First-principles data

formula  space group  functional  result
scandium oxybromide  C2/m  HSE06+D3(BJ)  theoretical bandgap energy 4.68 eV
Ir2GeSb  Pmc21  r2SCAN  intraband plasma frequency 3.64 eV; root-mean-square Fermi velocity 7.71 ×10⁵ m/s; figure of merit ρ_0λ 29.1 ×10⁻¹⁶ Ω m²; lowest plasma frequency ω_p 2.67 eV; largest intraband plasma frequency 4.93 eV; figure of merit ρλ along the optimal transport axis 15.6 ×10⁻¹⁶ Ω m²
Cd3In2Cl8  C2/m  r2SCAN+rVV10  electron effective mass 0.49 m₀
Na2Zn(CO3)2  R-3  r2SCAN  theoretical bandgap energy 4.39 eV